1. VMn2LiO6 (space group R3): r²SCAN+U density 4.65 g/cm³, energy above competing phases 78 meV/atom